When cubic YLaAl4 in F-43m (cell parameters taken from YScAl4) is calculated with DFT (PBEsol) (remark: without LO-TO splitting), the highest phonon wavenumber at q = 0 (without LO–TO splitting) is 430 cm-1. When cubic Ba2ScZrO6 in Fm-3m is calculated with r2SCAN meta-GGA (remark: without LO-TO splitting), the highest phonon wavenumber at q = 0 (without LO–TO splitting) is 744 cm-1.